r2SCAN+rVV10 run on C22H14Cl2O [Pc, no. 7] finished: energy above the convex hull = 233 meV atom⁻¹, atomisation energy per atom = 5.33 eV atom⁻¹, D_calc = 1.48 g cm⁻³